Formula & Space group & Method & Formation energy per atom [eV atom⁻¹] \\
\hline
HfMn2Co9 & R-3m, No. 166 & DFT (r2SCAN) & -0.10 \\